## Mg2Pt2SnO6(OH)4 in R-3
r2SCAN results
magnetic moment per formula unit: 0.00 μB

## mawsonite Cu<sub>6</sub>Fe<sub>2</sub>S<sub>8</sub>Sn
PBE results
total spin moment: 0.00 μB per formula unit

## Cs2AgCrS4 in I-4
PBE results
net magnetic moment: 1.00 μB/formula unit

## CaTaS3 in Pnma
r2SCAN results
total spin moment: 0.00 μB/formula unit

## C<sub>5</sub>H<sub>4</sub>O<sub>2</sub>S<sub>2</sub> in P-1, No. 2
r2SCAN+D4 results
total spin moment: 0.00 μB per formula unit

## Fe<sub>2</sub>SiW in Fm-3m, No. 225
r2SCAN results
magnetic moment: 0.00 μB/formula unit

## Co3AuO6 in P2/m
HSE06 results
total spin moment: 0.00 μB per formula unit

## CaGe<sub>2</sub>O<sub>7</sub>U in C2, No. 5
r2SCAN+U results
magnetic moment per formula unit: 2.00 μB

## Ba<sub>3</sub>F<sub>16</sub>Mn<sub>4</sub>Sr in Cm, No. 8
r2SCAN results
total magnetic moment: 0.00 μB per formula unit

## CuLuO<sub>3</sub> in Pnma, No. 62
r2SCAN+U results
net magnetisation: 0.00 μB per formula unit

## Ni<sub>5</sub>Si<sub>3</sub>Sr<sub>2</sub> in R-3m, No. 166
r2SCAN+rVV10 results
magnetic moment: 0.00 μB/formula unit

## trigonal Na<sub>4</sub>O<sub>12</sub>Ti<sub>5</sub>
r2SCAN results
magnetic moment: 0.00 μB/formula unit

## Hf4Fe in I4/m
LDA results
total spin moment: 0.19 μB/formula unit

## Fe2Ni2O in Cmmm
PBE results
remark: another spin order may be lower
magnetic moment: 7.46 μB per formula unit

## ZrSi26C27 in F-43m
r2SCANh results
total magnetic moment: 0.00 μB/formula unit

## BiCl<sub>6</sub>NaV in P-31c, No. 163
r2SCAN+U+rVV10 results
net magnetisation: 3.00 μB per formula unit

## HNaTe in P2<sub>1</sub>/m, No. 11
r2SCAN results
total magnetic moment: 0.00 μB per formula unit

## CuSeSmTe in P2<sub>1</sub>/c, No. 14
PBE results
remark: 4f moments left out
total spin moment per formula unit: 0.00 μB

## ZrAs2O6F2 in P-3
r2SCAN results
magnetic moment: 0.00 μB/formula unit

## FeNiPt<sub>8</sub> in P2/m, No. 10
HSE06 results
remark: another spin order may be lower
total spin moment per formula unit: 8.12 μB

## BaLaSbO5 in P212121
r2SCAN results
net magnetic moment: 0.00 μB/formula unit

## AuMn<sub>2</sub>Zn in I-4m2, No. 119
PBEsol results
remark: not the ground state
net magnetic moment: 7.02 μB per formula unit

## Ag<sub>2</sub>CrMnSe<sub>4</sub> in R3m, No. 160
r2SCAN+rVV10 results
remark: the magnetic order is undecided
total magnetic moment per formula unit: 7.00 μB

## Y2Cu5Bi in P4/mmm
r2SCAN results
total spin moment: 0.00 μB per formula unit